Simulation summary

According to revPBE, Mg3Zn3S5Se in P3m1, trigonal has a conduction-band effective mass of 0.21 m_e.